Mg₄Al₆O₁₃ [No. 217] | r²SCAN+rVV10 | total spin moment per formula unit 0.00 μB
Cu3O4 [P-1] | r²SCAN+rVV10 | total spin moment per formula unit 0.00 μB
Sc₂Co [No. 140] | PBEsol | total spin moment per formula unit 0.00 μB
CoSn₂O₆ [No. 4] | r²SCAN+U+rVV10 | total spin moment per formula unit 0.50 μB
KYO₂ [No. 166] | r2SCAN | total spin moment per formula unit 0.00 μB
eta-carbide-type Zr₄Pd₂O | PBEsol | total spin moment per formula unit 0.00 μB
LiCaCoF6 [C2/c] | r²SCAN+U | total spin moment per formula unit 0.00 μB
Pt₂CoNi₂Al₃ [No. 160] | PBEsol (remark: another spin order may be lower) | total spin moment per formula unit 1.4 μB
V5Te4 [I4/m] | PBEsol | total spin moment per formula unit 0.43 μB
Ag₂MnO₃ [No. 12] | r2SCAN | total spin moment per formula unit 0.00 μB
K2NaCo2F7 [C2] | r²SCAN+U | total spin moment per formula unit 0.00 μB
YInRu₂O₇ [No. 74] | optB88-vdW (remark: not the ground state) | total spin moment per formula unit 2.88 μB
Sc₃Ni₂AuSiSb₂ [No. 156] | r2SCAN | total spin moment per formula unit 0.00 μB
CoGeTe [No. 61] | r2SCAN | total spin moment per formula unit 0.00 μB
CrO₂F₂ (chromyl fluoride) [No. 14] | r²SCAN+rVV10 | total spin moment per formula unit 0.00 μB
Hf2InP [P63/mmc] | r2SCAN | total spin moment per formula unit 0.00 μB
ε-zirconium dihydride | r²SCAN+rVV10 | total spin moment per formula unit 0.00 μB
Na2BaBi3ReO13 [P-3] | vdW-DF-cx | total spin moment per formula unit 0.00 μB
MgTiSi₂Te₆ [No. 146] | r2SCAN | total spin moment per formula unit 0.00 μB
Bi₂O₃ (bismuth(III) oxide) [No. 146] | r2SCAN | total spin moment per formula unit 0.00 μB
TaMo [Cmmm] | r2SCAN | total spin moment per formula unit 0.00 μB
LaBeC5 [Amm2] | r2SCAN | total spin moment per formula unit 0.00 μB
CdAl₃As₃Se [No. 160] | r2SCAN | total spin moment per formula unit 0.00 μB
Cs₂SrMnI₂Br₄ [No. 139] | r2SCAN (remark: another spin order may be lower) | total spin moment per formula unit 5.0 μB